DFT results

Formula; Space group; Method; Result
LiH₆AsO₆; R3; r2SCAN+rVV10; "cell volume V (hexagonal axes) 301.6 Å³; number of atoms in the cell 42"
GeNbO₄; R-3m; DFT (PBE); volume of the conventional unit cell (hexagonal axes, 18 atoms) 185.3 Å³